Calculated properties

| crystal | space group | case | theory | remark | result |
|---|---|---|---|---|---|
| Mn | R-3m | ε_biax = +1% in the (0001) plane | DFT (PBEsol) | - | lowest optical-branch frequency at the BZ center (negative for an imaginary mode) 123.4 cm^-1 |
| Zr-Ni-Zn compound ZrNi3Zn9 | C2/m | - | r2SCAN meta-GGA | - | small-sphere absorption in water over the 400–700 nm range 17 μm²/μm³; small-sphere absorption in water over the 700–1350 nm range 4.9 μm²/μm³ |
| hafnium niobium nitride (Hf2NbN3) | C2/m | - | r2SCAN meta-GGA | - | shortest Hf–N distance 2.22 Å; shortest Nb–N distance 2.27 Å |
| GeVO4 | I41md | - | r²SCAN+U | - | Pugh ratio (K/G) 1.82; longitudinal acoustic velocity 9.08 km/s; transverse sound velocity 5.11 km/s; average acoustic velocity 5.69 km/s; θ_D 798 K; minimum phonon thermal conductivity 2.4 W/(m·K) |
| Sc4SbAs2Se | P2/m | - | r2SCAN meta-GGA | - | computed energy band gap 0.00 eV |
| SmVO3 | Pnma | - | r²SCAN+U and HSE06 | - | static dielectric constant ε_0 18.8 |
| Mo2S2SeTe | P3m1 | Cl substituting for Se, 1 in 4 | r²SCAN+rVV10 | - | computed largest energy gap near the Fermi level 0.305 eV; computed energy gap between occupied and unoccupied states 0.000 eV |
| Ba-In compound BaIn2 | Imma | conduction-band electrons | r²SCAN + SOC | The undoped crystal's own electrons and holes change the coefficient by 10 μV/K or more up to 10²⁰ per cm³ at 300 K, up to 10²¹ at 600 K and up to 10²¹ at 900 K, and the second set's often at heavier doping and lower temperature too. Those values, of which some even have their sign reversed, hang on the overlap, and on giving electrons and holes the same relaxation time. r2SCAN can close a real gap. HSE06 gives these bands no gap | maximum power factor divided by relaxation time at 300 K 0.068 ×10¹⁰ W/(m K² s); maximum power factor divided by relaxation time at 600 K 1.2 ×10¹⁰ W/(m K² s); maximum power factor divided by relaxation time at 900 K 2.9 ×10¹⁰ W/(m K² s) |
| tetragonal BiCoO3 | - | - | r²SCAN+U shifted to the HSE06 gap | - | ordinary refractive index at 589 nm 2.47; refractive index for 589 nm light polarised parallel to the c-axis 2.61 |
| silver selenide (Ag7Se) | Fm-3m | - | r2SCAN meta-GGA | - | absorptive part of the interband relative permittivity at 3 eV 5.6; absorptive part of the interband relative permittivity at 5 eV 3.3 |
| CaMg2N2O8 | P-3 | - | MACE-MPA-0 (machine-learned potential) | - | lowest optical-branch frequency at the BZ center (negative for an imaginary mode) -95.51 cm^-1 |
| CuInS4Si | I-4 | - | the study of doping limits (r²SCAN, against HSE06's band edges) | - | p-type pinning level E_pin − E_VBM 0.39 eV; n-type doping limit below the CBM 0.73 eV; min(n-type doping limit below CBM, p-type doping limit above VBM) 0.39 eV |
| Zn4(P2S6)3 | C2/m | electrons | r²SCAN + SOC | - | Seebeck coefficient at 300 K and a carrier concentration of 1e+18 cm⁻³ -629 μV K⁻¹; Seebeck coefficient at 300 K and a carrier concentration of 1e+19 cm⁻³ -431 μV K⁻¹; Seebeck coefficient at 300 K and a carrier concentration of 1e+20 cm⁻³ -233 μV K⁻¹; Seebeck coefficient at 300 K and a carrier concentration of 1e+21 cm⁻³ -40 μV K⁻¹ |
| niobium chromium boride (NbCrB) | Pnma | - | r2SCAN meta-GGA | - | bulk modulus B_0 273 GPa |
| CHf4O | I4_1md | - | r2SCAN meta-GGA | - | heat of formation -1.29 eV atom⁻¹ |
| LuO7Rb3Si2 | P6_3/mmc | - | r2SCAN meta-GGA | - | computed energy band gap 4.38 eV |